Simulation summary

Crystal, Symmetry, Theory, Result
monoclinic scandium zirconium arsenide Sc5ZrAs6, No. 12, DFT (r2SCAN), Sc 3d projected DOS at the Fermi level (states/eV per Sc atom) 0.26; Zr 4d projected DOS at the Fermi level (states/eV per Zr atom) 0.47; As 4s projected DOS at the Fermi level (states/eV per As atom) 0.001; As 4p projected DOS at the Fermi level (states/eV per As atom) 0.069
tetragonal intermetallic BaAu2ZnGa, No. 119, DFT (r2SCAN), Ba 5d projected DOS at the Fermi level (states/eV per Ba atom) 0.55; Au 5d projected DOS at the Fermi level (states/eV per Au atom) 0.076; Zn 3d projected DOS at the Fermi level (states/eV per Zn atom) 0.005; Ga 4s projected DOS at the Fermi level (states/eV per Ga atom) 0.042; Ga 4p projected DOS at the Fermi level (states/eV per Ga atom) 0.82
orthorhombic intermetallic Y2AuAl, No. 38, DFT (r2SCAN), Y 4d projected DOS at the Fermi level (states/eV per Y atom) 0.89; Au 5d projected DOS at the Fermi level (states/eV per Au atom) 0.081; Al 3p projected DOS at the Fermi level (states/eV per Al atom) 0.47
tetragonal strontium gold germanide SrAu4Ge3, No. 123, DFT (r2SCAN), Sr 4d projected DOS at the Fermi level (states/eV per Sr atom) 0.31; Au 5d projected DOS at the Fermi level (states/eV per Au atom) 0.12; Ge 4s projected DOS at the Fermi level (states/eV per Ge atom) 0.074; Ge 4p projected DOS at the Fermi level (states/eV per Ge atom) 0.43
hexagonal hafnium nickel antimonide Hf6NiSb2, No. 189, DFT (r2SCAN), Hf 5d projected DOS at the Fermi level (states/eV per Hf atom) 0.67; Ni 3d projected DOS at the Fermi level (states/eV per Ni atom) 0.38; Sb 5s projected DOS at the Fermi level (states/eV per Sb atom) 0.006; Sb 5p projected DOS at the Fermi level (states/eV per Sb atom) 0.051
tetragonal cesium barium manganese hydride CsBa2Mn2H11, No. 139, DFT (r2SCAN), Ba 5d projected DOS at the Fermi level (states/eV per Ba atom) 0.22; Mn 3d projected DOS at the Fermi level (states/eV per Mn atom) 0.22; H 1s projected DOS at the Fermi level (states/eV per H atom) 0.046
monoclinic intermetallic Ru2RhPt6, No. 12, DFT (r2SCAN), Ru 4d projected DOS at the Fermi level (states/eV per Ru atom) 1.49; Rh 4d projected DOS at the Fermi level (states/eV per Rh atom) 1.53; Pt 5d projected DOS at the Fermi level (states/eV per Pt atom) 1.16
hexagonal intermetallic LaPt2Al3, No. 191, DFT (r2SCAN), La 5d projected DOS at the Fermi level (states/eV per La atom) 0.70; La 4f projected DOS at the Fermi level (states/eV per La atom) 0.089; Pt 5d projected DOS at the Fermi level (states/eV per Pt atom) 0.29; Al 3p projected DOS at the Fermi level (states/eV per Al atom) 0.43